RbKNaSb (space group P-3m1) | DFT (PBEsol) | mh* (harmonic average over directions) 0.687 m₀ | G_Hill 9.24 GPa | modulus of elasticity (Hill average) 22.79 GPa | elastic stiffness coefficient c11 30.14 GPa | elastic stiffness coefficient c12 9.20 GPa
C4Cl4S3 (space group P-1) | GLLB-SC (remark: doubtful) | mh* (harmonic average over directions) 5.106 m₀
Sr2Sc2O5 (space group P4/mmm), -3% uniaxial strain along [100], other dimensions held | SCAN+rVV10 | mh* (harmonic average over directions) 1.144 m₀ | strain energy 8.153 meV/atom | σ_uniaxial (tensile > 0) -5.913 GPa
Ag2CuF4 (space group Cmce) | DFT (PBEsol) | mh* (harmonic average over directions) 1.591 m₀ | maximum local spin moment 0.639 μB
ZrGe2S2Se4 (space group C2) | r2SCAN+rVV10 (remark: doubtful: it relaxed to a cell whose proportions differ from the given one's by over 8%) | mh* (harmonic average over directions) 0.722 m₀
ordered Ga0.5Al0.375In0.125As0.75P0.25 (space group Cm) | DFT (PBEsol) | mh* (harmonic average over directions) 0.171 m₀
3R-Lu2CCl2, +1% uniaxial strain along [1-100] | DFT (r2SCAN) | mh* (harmonic average over directions) 1.028 m₀
ordered In0.2Ga0.8P0.4As0.6 (space group Imm2), -3% uniaxial strain along [010], other dimensions held | DFT (PBEsol) | mh* (harmonic average over directions) 0.295 m₀ | strain energy 9.534 meV/atom | σ_uniaxial (tensile > 0) -4.476 GPa
GaSe2 (space group P1), +2.4% uniaxial strain along [100] | TASK (remark: doubtful) | mh* (harmonic average over directions) 1.083 m₀
SnPbSi2Se6 (space group P312) | r2SCAN+rVV10 (remark: doubtful: the gap is so narrow that the bands may be inverted) | mh* (harmonic average over directions) 1.124 m₀
RbLaS2 (space group R-3m) | PBEsol+D3 | mh* (harmonic average over directions) 0.724 m₀ | G_Hill 23.33 GPa | modulus of elasticity (Hill average) 58.65 GPa | elastic stiffness coefficient c11 78.08 GPa | elastic stiffness coefficient c12 24.05 GPa
CsBiTe2 (space group R-3m) | DFT (PBEsol) (remark: doubtful) | mh* (harmonic average over directions) 0.623 m₀
MgAgInTe3 (space group Cm) | TASK (remark: doubtful) | mh* (harmonic average over directions) 0.655 m₀
K2PbMo2O8 (space group R-3m) | hybrid DFT (HSE06) | mh* (harmonic average over directions) 0.999 m₀
brownmillerite Sr2In2O5, -1% uniaxial strain along [010] | DFT (PBEsol) (remark: doubtful) | mh* (harmonic average over directions) 0.716 m₀
ordered Mg0.25Cd0.75S0.25Se0.75 (space group P3m1), -4.5% biaxial strain in the (0001) plane | vdW-DF3-opt1 | mh* (harmonic average over directions) 0.249 m₀